First-principles data

Migration of the Ca(Ga)–V(Ga) pair in GaN (net charge -4) was studied in DFT (r2SCAN) (remark: The guest and the vacancy have formal charges of one sign, so they may repel, and be kept together only by the definition), where its barrier to migration along the (0 0 1) plane equals 2.23 eV, its highest solute-jump saddle-point energy Esp equals 0.61 eV and its three-dimensional diffusion barrier (upper limit) equals 2.57 eV.